First-principles data

Sn4(C2O4)(PO4)2 (space group P21/c)
functional: r2SCAN shifted to the HSE06 gap
refractive index at 589 nm for light polarized at 22° to a: 1.84
refractive index n_b at 589 nm: 1.94
n(589 nm) at 16° from c: 1.97

GaAs(110) with a Sc2Te3(001) overlayer
functional: r2SCAN+rVV10 with HSE06 band edges
valence band offset ΔE_v (positive if lower in GaAs): 0.414 eV
conduction band offset ΔE_c (positive if lower in GaAs): -0.564 eV

HgSnS3 (space group P21/m)
functional: hybrid DFT (HSE06)
calculated band-gap energy: 1.23 eV

MnFeF5 (space group Immm)
functional: r2SCAN+U
mean atomic volume: 13.6 Å^3/atom

HfPt3S8 (space group P-3m1), -3% (0001) biaxial strain
functional: HSE06+D3(BJ)
calculated band-gap energy: 0.62 eV

ScHf(CN2)2N (space group C2)
functional: r2SCAN+rVV10
calculated band-gap energy: 3.22 eV

Mg2Ir2Al (space group Immm)
functional: DFT (r2SCAN)
Al quadrupolar coupling constant C_Q (absolute value): 23.6 MHz
highest pure quadrupole resonance frequency of aluminum: 6.73 MHz

Mg2NbIr5B2 (space group P4/mbm)
functional: DFT (r2SCAN)
interband contribution to ε_2 at 0.5 eV: 9.6
interband contribution to ε_2 at 0.75 eV: 21
interband contribution to ε_2 at 1 eV: 33
interband contribution to ε_2 at 1.25 eV: 31
interband contribution to ε_2 at 1.5 eV: 24
interband contribution to ε_2 at 2 eV: 21

monoclinic gallium oxide, gallium-site zinc complexed with an oxygen-site vacancy (Zn_Ga–V_O)
functional: DFT (r2SCAN)
E_b ((Zn_Ga-V_O)^{•} formed from Zn_Ga′ + V_O^{••}, positive = bound): 1.37 eV
E_b ((Zn_Ga-V_O)′ formed from Zn_Ga′ + V_O^{×}, positive = bound): 0.52 eV

AgPtGaO4 (space group Imma), (101) surface, ending in Ga over Ag
functional: DFT (r2SCAN)
work function φ: 5.37 eV

amorphous Ge8S56Se36
functional: r2SCAN+rVV10
remark: a learned potential made the glass; this method failed its lab check; its conductivities tend to be low
AF thermal conductivity at 300 K: 0.128 W/(m·K)
thermal diffusivity coefficient at 300 K: 0.0989 mm²/s

K3Ag3As2 (space group R-3m), CB electrons
functional: HSE06+SOC
absolute Seebeck coefficient S(T = 900 K) at doping level N = 1e+18 cm⁻³: -594 uV/K
absolute Seebeck coefficient S(T = 900 K) at doping level N = 1e+19 cm⁻³: -398 uV/K
absolute Seebeck coefficient S(T = 900 K) at doping level N = 1e+20 cm⁻³: -225 uV/K
absolute Seebeck coefficient S(T = 900 K) at doping level N = 1e+21 cm⁻³: -97 uV/K

RbPSe6 (space group Pca21)
functional: hybrid DFT (HSE06)
calculated direct gap E_g^dir: 2.71 eV
calculated electronic band gap E_g with SOC included: 2.63 eV

FeAl2Se4 (space group I-4)
functional: DFT (r2SCAN)
number of 3d electrons per iron atom in filled states: 6.4
Fe 3d-band center vs. VBM (occupied states): -3.11 eV
number of 3p electrons per aluminum atom in filled states: 1.7
number of 4p electrons per selenium atom in filled states: 4.7
Se 4p-band center vs. VBM (occupied states): -3.19 eV

MgCd3SeTe3 (space group R3m)
functional: hybrid DFT (HSE06)
remark: without LO-TO splitting
ω_max(Γ): 257 cm-1

rock-salt PaP
functional: DFT (r2SCAN)
wavelength of the reflectance dip: 560 nm
reflectance at the dip: 24 %

Hf2ZrTiSi2 (space group Fmm2)
functional: TM
mean atomic volume: 17.8 Å^3/atom

ZnPb3Te4 (space group R3m)
functional: DFT (LDA)
mean atomic volume: 37.8 Å^3/atom

SrGa4O7(110) covered by Ag(110)
functional: r2SCAN+rVV10 with HSE06 band edges
remark: this method failed a lab check: a barrier's change between two metals on one substrate
electron Schottky barrier: 1.22 eV
hole Schottky barrier: 3.16 eV

YPSe4 (space group P-1), selenium-site chlorine (Cl_Se) (site 1 of 4), substitution level 1/16
functional: r2SCAN+rVV10
calculated largest energy gap near the Fermi level: 0.712 eV
calculated highest occupied to lowest unoccupied eigenvalue gap: 0.712 eV

PdNi2B (space group Cmcm), boron-site chlorine (Cl_B), substitution level 1/6
functional: DFT-PBEsol
density of states N(E) averaged over approximately E_F ± 0.4 eV: 0.824 states/eV per atom

LaCoGa4 (space group Cmcm)
functional: DFT (r2SCAN)
formation energy: -0.48 eV per atom

Ce3Cr2N6 (space group I4/mmm)
functional: DFT (r2SCAN)
worst-axis ρ_0λ: 248 ×10⁻¹⁶ Ω m²

Sc2Mn2Sn2C (space group C2/m)
functional: DFT (r2SCAN)
size of the spin moment per manganese atom with spin-orbit interaction included: 2.88 μB